formula; symmetry; functional; result
hexagonal ZrIrP; P-62m; PET-MAD-S 1.6 (machine-learned potential); "unit cell volume 139.4 Å³; number of atoms in the cell 9"
Zr2Pt2S6TeSe; P1; r2SCAN+D3(BJ); "cell volume V 261.6 Å³; number of formula units Z 1"
B2 VRu; -; r2SCAN+rVV10; "unit cell volume 26.56 Å³; number of formula units Z 1"
CuPdSn6; R-3; SevenNet-l3i5 (machine-learned potential); "unit-cell volume (hexagonal axes) 594.0 Å³; number of atoms in the cell 24"